CaPd₅Sn intermetallic in P4/mmm, No. 123; r²SCAN; interband part of Im ε(ω) at a photon energy of 3 eV: 12; interband part of Im ε(ω) at a photon energy of 5 eV: 6.5
shirokshinite (F₂KMg₂NaO₁₀Si₄), -1.5% axial strain in the [100] direction; PBEsol; static k value: 7.1
Ho3GaO6 in Cmc21; r²SCAN (remark: 4f levels left out); barrier height for polarisation switching, upper bound: 220 meV/atom; upper bound to the double-well depth of the polar distortion: 220 meV/atom; upper bound on the ideal switching field: 199 MV/cm; E_nonpolar − E_polar: 220 meV/atom
sapphire (Al₂O₃), Ca_Al–V_Al; HSE06 (remark: Ca_Al–v_Al(+2) can rearrange into a lower defect; the host may rearrange around Ca_Al–v_Al(+2); Ca_Al–v_Al(+1) can rearrange into a lower defect; a lower state of Ca_Al–v_Al(+1) may be missing; Ca_Al–v_Al can rearrange into a lower defect); (+2/+1) CTL above the VBM: 0.36 eV; (+2/+1) CTL below the CBM: 7.75 eV
Ti₃W intermetallic in P2₁/m, No. 11; PBEsol+DMFT at 600 K with a fixed double counting, paramagnetic; PM-state E_gap (DMFT): 0.0 eV; DMFT mass enhancement 1/Z: 1.17; linear specific-heat coefficient γ (DMFT, per f.u.): 17.5 mJ/(mol K²); maximum root-mean-square z component of the instantaneous local moment in DMFT: 1.66 Bohr magnetons; largest long-lived local moment of the paramagnet along a single axis from dynamical mean-field theory: 0.20 Bohr magnetons
Sr(111)/LaScO₃(001) (orthorhombic perovskite structure); r²SCAN+rVV10; equilibrium interfacial distance d_0: 1.89 angstrom
BiCuOS in P4/nmm; Meep, on r²SCAN+rVV10 with the gap of HSE06; wire grid polarizer contrast ratio at 248 nm: 42.3 dB; WGP transmission T (λ = 248 nm): 43 %
TiCoPtCu intermetallic in Pmmm, No. 47; r²SCAN; DOS(E_F) (with SOC): 0.27 per eV per atom; E_coh (SOC): 5.01 eV per atom
zirconium molybdenum carbide (Zr₂Mo₂C₃) in R3̄m, No. 166; MS-B86bl; theoretical band gap: 0.00 eV
WPt2 in Cmcm, (001) surface, 6.8 Å film; HSE03 (remark: doubtful: it includes the strain energy of another functional's geometry); γ_surf: 2.14 J m-2
Mg2CdZn2S5 in I-4m2; r²SCAN (remark: signs depend on the cell's orientation); ionic Pockels coefficient r51: 0.31 pm/V; ionic Pockels coefficient r13: 0.29 pm/V
barium platinum rhodium oxide (BaPtRhO₆) in P312, No. 149; HSE06; ε_∞: 15.1; n: 3.89; refractive index anisotropy (Δn): 2.161; below-bandgap Fresnel reflectance: 0.349; electronic polarizability volume: 26.9 Å³ per formula unit